Simulation summary

With HSE06 + spin-orbit coupling, we obtain for n-type conduction in lead dioxide (Pnma) a thermoelectric power (TEP) at 900 K with doping of 1e+18 per cubic centimetre of -214 uV/K, a thermoelectric power (TEP) at 900 K with doping of 1e+19 per cubic centimetre of -179 uV/K and a thermoelectric power (TEP) at 900 K with doping of 1e+20 per cubic centimetre of -66 uV/K.
Calculations on n-type conduction in ScAgP2Se6 (P-31c) with r²SCAN + spin-orbit coupling yield a thermoelectric power (TEP) at 900 K with doping of 1e+18 per cubic centimetre of -774 uV/K, a thermoelectric power (TEP) at 900 K with doping of 1e+19 per cubic centimetre of -577 uV/K, a thermoelectric power (TEP) at 900 K with doping of 1e+20 per cubic centimetre of -378 uV/K and a thermoelectric power (TEP) at 900 K with doping of 1e+21 per cubic centimetre of -175 uV/K.
With r²SCAN + spin-orbit coupling, we obtain for electrons in YbMg2Bi2 (P-3m1) (remark: The undoped crystal's own electrons and holes change the coefficient by 10 μV/K or more up to 10²⁰ per cm³ at 300 K, up to 10²⁰ at 600 K and up to 10²¹ at 900 K, and the second set's often at heavier doping and lower temperature too. Those values hang on the overlap, and on giving electrons and holes the same relaxation time. r2SCAN can close a real gap) a thermoelectric power (TEP) at 900 K with doping of 1e+18 per cubic centimetre of -93 uV/K, a thermoelectric power (TEP) at 900 K with doping of 1e+19 per cubic centimetre of -93 uV/K, a thermoelectric power (TEP) at 900 K with doping of 1e+20 per cubic centimetre of -92 uV/K and a thermoelectric power (TEP) at 900 K with doping of 1e+21 per cubic centimetre of -77 uV/K.
Calculations on holes in TaO(AsO4) (P4/n) with r²SCAN + spin-orbit coupling yield a thermoelectric power (TEP) at 900 K with doping of 1e+18 per cubic centimetre of 884 uV/K, a thermoelectric power (TEP) at 900 K with doping of 1e+19 per cubic centimetre of 686 uV/K, a thermoelectric power (TEP) at 900 K with doping of 1e+20 per cubic centimetre of 488 uV/K and a thermoelectric power (TEP) at 900 K with doping of 1e+21 per cubic centimetre of 290 uV/K.
With r²SCAN + spin-orbit coupling, we obtain for n-type conduction in WSb2O6 (P-1) a thermoelectric power (TEP) at 900 K with doping of 1e+18 per cubic centimetre of -625 uV/K, a thermoelectric power (TEP) at 900 K with doping of 1e+19 per cubic centimetre of -426 uV/K, a thermoelectric power (TEP) at 900 K with doping of 1e+20 per cubic centimetre of -229 uV/K and a thermoelectric power (TEP) at 900 K with doping of 1e+21 per cubic centimetre of -48 uV/K.
With HSE06 + spin-orbit coupling, we obtain for holes in PdBr2 (C2/c) a thermoelectric power (TEP) at 900 K with doping of 1e+18 per cubic centimetre of 732 uV/K, a thermoelectric power (TEP) at 900 K with doping of 1e+19 per cubic centimetre of 534 uV/K, a thermoelectric power (TEP) at 900 K with doping of 1e+20 per cubic centimetre of 339 uV/K and a thermoelectric power (TEP) at 900 K with doping of 1e+21 per cubic centimetre of 167 uV/K.
Calculations on mobile holes (h⁺) in Ag2As3 (C2/m) with r²SCAN + spin-orbit coupling (remark: The undoped crystal's own electrons and holes change the coefficient by 10 μV/K or more up to 10¹⁹ per cm³ at 600 K and up to 10²⁰ at 900 K, and the second set's often at heavier doping and lower temperature too. Those values, of which some even have their sign reversed, hang on the gap, and on giving electrons and holes the same relaxation time. r2SCAN usually makes a gap too narrow. HSE06 gives these bands a gap of 0.75 eV) yield a thermoelectric power (TEP) at 900 K with doping of 1e+18 per cubic centimetre of -133 uV/K, a thermoelectric power (TEP) at 900 K with doping of 1e+19 per cubic centimetre of -30 uV/K, a thermoelectric power (TEP) at 900 K with doping of 1e+20 per cubic centimetre of 283 uV/K and a thermoelectric power (TEP) at 900 K with doping of 1e+21 per cubic centimetre of 130 uV/K.
Calculations on n-type conduction in CdPbOCl2 (P21/c) with r²SCAN + spin-orbit coupling yield a thermoelectric power (TEP) at 900 K with doping of 1e+18 per cubic centimetre of -735 uV/K, a thermoelectric power (TEP) at 900 K with doping of 1e+19 per cubic centimetre of -537 uV/K, a thermoelectric power (TEP) at 900 K with doping of 1e+20 per cubic centimetre of -339 uV/K and a thermoelectric power (TEP) at 900 K with doping of 1e+21 per cubic centimetre of -147 uV/K.
With HSE06 + spin-orbit coupling, we obtain for n-type conduction in Zn4B6O12Te (I-43m) a thermoelectric power (TEP) at 900 K with doping of 1e+18 per cubic centimetre of -532 uV/K, a thermoelectric power (TEP) at 900 K with doping of 1e+19 per cubic centimetre of -335 uV/K and a thermoelectric power (TEP) at 900 K with doping of 1e+20 per cubic centimetre of -154 uV/K.
With r²SCAN + spin-orbit coupling, we obtain for n-type conduction in bismuth telluride (P-3m1) (remark: The undoped crystal's own electrons and holes change the coefficient by 10 μV/K or more up to 10¹⁸ per cm³ at 300 K, up to 10¹⁹ at 600 K and up to 10²⁰ at 900 K, and the second set's often at heavier doping and lower temperature too. Those values hang on the gap, and on giving electrons and holes the same relaxation time. r2SCAN usually makes a gap too narrow. HSE06 gives these bands a gap of 0.11 eV) a thermoelectric power (TEP) at 900 K with doping of 1e+19 per cubic centimetre of -45 uV/K and a thermoelectric power (TEP) at 900 K with doping of 1e+20 per cubic centimetre of -88 uV/K.
With HSE06 + spin-orbit coupling, we obtain for holes in RbSb4F13 (I4/m) (remark: The holes are so heavy that they may hop rather than move in bands, which the calculation assumes) a thermoelectric power (TEP) at 900 K with doping of 1e+18 per cubic centimetre of 846 uV/K, a thermoelectric power (TEP) at 900 K with doping of 1e+19 per cubic centimetre of 648 uV/K, a thermoelectric power (TEP) at 900 K with doping of 1e+20 per cubic centimetre of 450 uV/K and a thermoelectric power (TEP) at 900 K with doping of 1e+21 per cubic centimetre of 253 uV/K.
Calculations on mobile holes (h⁺) in NbNaS2 (P63/mmc) with HSE06 + spin-orbit coupling yield a thermoelectric power (TEP) at 900 K with doping of 1e+18 per cubic centimetre of 565 uV/K, a thermoelectric power (TEP) at 900 K with doping of 1e+19 per cubic centimetre of 400 uV/K, a thermoelectric power (TEP) at 900 K with doping of 1e+20 per cubic centimetre of 221 uV/K and a thermoelectric power (TEP) at 900 K with doping of 1e+21 per cubic centimetre of 114 uV/K.
Calculations on n-type conduction in ordered ZrTe0.5S1.5 (C2/m) with HSE06 + spin-orbit coupling yield a thermoelectric power (TEP) at 900 K with doping of 1e+18 per cubic centimetre of 130 uV/K, a thermoelectric power (TEP) at 900 K with doping of 1e+19 per cubic centimetre of 53 uV/K, a thermoelectric power (TEP) at 900 K with doping of 1e+20 per cubic centimetre of -285 uV/K and a thermoelectric power (TEP) at 900 K with doping of 1e+21 per cubic centimetre of -159 uV/K.
With HSE06 + spin-orbit coupling, we obtain for n-type conduction in ilmenite silver bismuthate a thermoelectric power (TEP) at 900 K with doping of 1e+18 per cubic centimetre of -65 uV/K, a thermoelectric power (TEP) at 900 K with doping of 1e+19 per cubic centimetre of -65 uV/K and a thermoelectric power (TEP) at 900 K with doping of 1e+20 per cubic centimetre of -67 uV/K.
With r²SCAN + spin-orbit coupling, we obtain for mobile holes (h⁺) in BaSi2O2N2 (Pbcn) a thermoelectric power (TEP) at 900 K with doping of 1e+18 per cubic centimetre of 774 uV/K, a thermoelectric power (TEP) at 900 K with doping of 1e+19 per cubic centimetre of 576 uV/K, a thermoelectric power (TEP) at 900 K with doping of 1e+20 per cubic centimetre of 379 uV/K and a thermoelectric power (TEP) at 900 K with doping of 1e+21 per cubic centimetre of 197 uV/K.
With r²SCAN + spin-orbit coupling, we obtain for mobile holes (h⁺) in bismutocolumbite (bismuth niobate) a thermoelectric power (TEP) at 900 K with doping of 1e+18 per cubic centimetre of 810 uV/K, a thermoelectric power (TEP) at 900 K with doping of 1e+19 per cubic centimetre of 612 uV/K, a thermoelectric power (TEP) at 900 K with doping of 1e+20 per cubic centimetre of 414 uV/K and a thermoelectric power (TEP) at 900 K with doping of 1e+21 per cubic centimetre of 215 uV/K.
With HSE06 + spin-orbit coupling, we obtain for mobile holes (h⁺) in Se2S (P21) a thermoelectric power (TEP) at 900 K with doping of 1e+18 per cubic centimetre of 677 uV/K, a thermoelectric power (TEP) at 900 K with doping of 1e+19 per cubic centimetre of 479 uV/K, a thermoelectric power (TEP) at 900 K with doping of 1e+20 per cubic centimetre of 289 uV/K and a thermoelectric power (TEP) at 900 K with doping of 1e+21 per cubic centimetre of 139 uV/K.
With HSE06 + spin-orbit coupling, we obtain for n-type conduction in monticellite (calcium magnesium orthosilicate) (Pnma) a thermoelectric power (TEP) at 900 K with doping of 1e+18 per cubic centimetre of -537 uV/K, a thermoelectric power (TEP) at 900 K with doping of 1e+19 per cubic centimetre of -340 uV/K and a thermoelectric power (TEP) at 900 K with doping of 1e+20 per cubic centimetre of -158 uV/K.
With HSE06 + spin-orbit coupling, we obtain for mobile holes (h⁺) in GaInMgSe4 (I-4) a thermoelectric power (TEP) at 900 K with doping of 1e+18 per cubic centimetre of 753 uV/K, a thermoelectric power (TEP) at 900 K with doping of 1e+19 per cubic centimetre of 555 uV/K, a thermoelectric power (TEP) at 900 K with doping of 1e+20 per cubic centimetre of 358 uV/K and a thermoelectric power (TEP) at 900 K with doping of 1e+21 per cubic centimetre of 175 uV/K.
With HSE06 + spin-orbit coupling, we obtain for holes in chalcopyrite ZnSnAs2 (I-42d) a thermoelectric power (TEP) at 900 K with doping of 1e+18 per cubic centimetre of 505 uV/K, a thermoelectric power (TEP) at 900 K with doping of 1e+19 per cubic centimetre of 413 uV/K, a thermoelectric power (TEP) at 900 K with doping of 1e+20 per cubic centimetre of 231 uV/K and a thermoelectric power (TEP) at 900 K with doping of 1e+21 per cubic centimetre of 99 uV/K.
With r²SCAN + spin-orbit coupling, we obtain for n-type conduction in Hf4Ca4O11 (Pm) (remark: The undoped crystal's own electrons and holes change the coefficient by 10 μV/K or more up to 10¹⁸ per cm³ at 900 K, and the second set's often at heavier doping and lower temperature too. Those values hang on the gap, and on giving electrons and holes the same relaxation time. r2SCAN usually makes a gap too narrow. HSE06 gives these bands a gap of 1.52 eV) a thermoelectric power (TEP) at 900 K with doping of 1e+18 per cubic centimetre of -458 uV/K, a thermoelectric power (TEP) at 900 K with doping of 1e+19 per cubic centimetre of -474 uV/K, a thermoelectric power (TEP) at 900 K with doping of 1e+20 per cubic centimetre of -285 uV/K and a thermoelectric power (TEP) at 900 K with doping of 1e+21 per cubic centimetre of -127 uV/K.
With HSE06 + spin-orbit coupling, we obtain for n-type conduction in MoYB4 (Pbam) a thermoelectric power (TEP) at 900 K with doping of 1e+18 per cubic centimetre of -42 uV/K, a thermoelectric power (TEP) at 900 K with doping of 1e+19 per cubic centimetre of -196 uV/K, a thermoelectric power (TEP) at 900 K with doping of 1e+20 per cubic centimetre of -323 uV/K and a thermoelectric power (TEP) at 900 K with doping of 1e+21 per cubic centimetre of -150 uV/K.
Calculations on holes in WMo3Te2S6 (P-6m2) with r²SCAN + spin-orbit coupling (remark: The undoped crystal's own electrons and holes change the coefficient by 10 μV/K or more up to 10²⁰ per cm³ at 300 K, up to 10²⁰ at 600 K and up to 10²¹ at 900 K, and the second set's often at heavier doping and lower temperature too. Those values, of which some even have their sign reversed, hang on the overlap, and on giving electrons and holes the same relaxation time. r2SCAN can close a real gap) yield a thermoelectric power (TEP) at 900 K with doping of 1e+18 per cubic centimetre of -1 uV/K, a thermoelectric power (TEP) at 900 K with doping of 1e+19 per cubic centimetre of 0 uV/K, a thermoelectric power (TEP) at 900 K with doping of 1e+20 per cubic centimetre of 12 uV/K and a thermoelectric power (TEP) at 900 K with doping of 1e+21 per cubic centimetre of 40 uV/K.
With r²SCAN + spin-orbit coupling, we obtain for n-type conduction in Au2BaF8 (I-4) (remark: The electrons are so heavy that they may hop rather than move in bands, which the calculation assumes) a thermoelectric power (TEP) at 900 K with doping of 1e+18 per cubic centimetre of -829 uV/K, a thermoelectric power (TEP) at 900 K with doping of 1e+19 per cubic centimetre of -630 uV/K, a thermoelectric power (TEP) at 900 K with doping of 1e+20 per cubic centimetre of -432 uV/K and a thermoelectric power (TEP) at 900 K with doping of 1e+21 per cubic centimetre of -231 uV/K.
With r²SCAN + spin-orbit coupling, we obtain for electrons in In4AsP3 (Amm2) a thermoelectric power (TEP) at 900 K with doping of 1e+18 per cubic centimetre of -299 uV/K and a thermoelectric power (TEP) at 900 K with doping of 1e+19 per cubic centimetre of -139 uV/K.
With r²SCAN + spin-orbit coupling, we obtain for n-type conduction in delafossite copper gallium oxide (R-3m) a thermoelectric power (TEP) at 900 K with doping of 1e+18 per cubic centimetre of -543 uV/K, a thermoelectric power (TEP) at 900 K with doping of 1e+19 per cubic centimetre of -352 uV/K and a thermoelectric power (TEP) at 900 K with doping of 1e+20 per cubic centimetre of -168 uV/K.
With r²SCAN + spin-orbit coupling, we obtain for mobile holes (h⁺) in tribarium silicate (P-43m) a thermoelectric power (TEP) at 900 K with doping of 1e+18 per cubic centimetre of 851 uV/K, a thermoelectric power (TEP) at 900 K with doping of 1e+19 per cubic centimetre of 653 uV/K, a thermoelectric power (TEP) at 900 K with doping of 1e+20 per cubic centimetre of 454 uV/K and a thermoelectric power (TEP) at 900 K with doping of 1e+21 per cubic centimetre of 254 uV/K.
Calculations on n-type conduction in BiRbCs2F6 (Fm-3m) with HSE06 + spin-orbit coupling (remark: The electrons are so heavy that they may hop rather than move in bands, which the calculation assumes) yield a thermoelectric power (TEP) at 900 K with doping of 1e+18 per cubic centimetre of -792 uV/K, a thermoelectric power (TEP) at 900 K with doping of 1e+19 per cubic centimetre of -594 uV/K, a thermoelectric power (TEP) at 900 K with doping of 1e+20 per cubic centimetre of -394 uV/K and a thermoelectric power (TEP) at 900 K with doping of 1e+21 per cubic centimetre of -186 uV/K.
Calculations on n-type conduction in ordered Cd0.5Zn0.5S (Pna21) with r²SCAN + spin-orbit coupling yield a thermoelectric power (TEP) at 900 K with doping of 1e+18 per cubic centimetre of -422 uV/K, a thermoelectric power (TEP) at 900 K with doping of 1e+19 per cubic centimetre of -231 uV/K and a thermoelectric power (TEP) at 900 K with doping of 1e+20 per cubic centimetre of -84 uV/K.
Calculations on mobile holes (h⁺) in elpasolite-type N2H8NaGaF6 with HSE06 + spin-orbit coupling (remark: The holes are so heavy that they may hop rather than move in bands, which the calculation assumes) yield a thermoelectric power (TEP) at 900 K with doping of 1e+18 per cubic centimetre of 925 uV/K, a thermoelectric power (TEP) at 900 K with doping of 1e+19 per cubic centimetre of 727 uV/K, a thermoelectric power (TEP) at 900 K with doping of 1e+20 per cubic centimetre of 529 uV/K and a thermoelectric power (TEP) at 900 K with doping of 1e+21 per cubic centimetre of 330 uV/K.
Calculations on electrons in CsBF4 (Pnma) with HSE06 + spin-orbit coupling yield a thermoelectric power (TEP) at 900 K with doping of 1e+18 per cubic centimetre of -559 uV/K, a thermoelectric power (TEP) at 900 K with doping of 1e+19 per cubic centimetre of -362 uV/K and a thermoelectric power (TEP) at 900 K with doping of 1e+20 per cubic centimetre of -176 uV/K.
With r²SCAN + spin-orbit coupling, we obtain for n-type conduction in Ta3NaN5 (Cmcm) (remark: The undoped crystal's own electrons and holes change the coefficient by 10 μV/K or more up to 10²¹ per cm³ at 300 K, up to 10²¹ at 600 K and up to 10²¹ at 900 K, and the second set's often at heavier doping and lower temperature too. Those values, of which some even have their sign reversed, hang on the overlap, and on giving electrons and holes the same relaxation time. r2SCAN can close a real gap. HSE06 gives these bands no gap) a thermoelectric power (TEP) at 900 K with doping of 1e+18 per cubic centimetre of 9 uV/K, a thermoelectric power (TEP) at 900 K with doping of 1e+19 per cubic centimetre of 9 uV/K and a thermoelectric power (TEP) at 900 K with doping of 1e+21 per cubic centimetre of 16 uV/K.